DFT results

compound & method & volume change on forming from the elements [%] & heat of formation [kJ/mol] & energy above competing phases [kJ/mol] & Young's modulus [GPa] & bulk modulus [GPa] & shear modulus [GPa] \\
\hline
Pt$_{3}$Al IMC & r2SCAN & -4.54 & -284.36 & -22.12 & 226.100 & 240.9 & 84.1 \\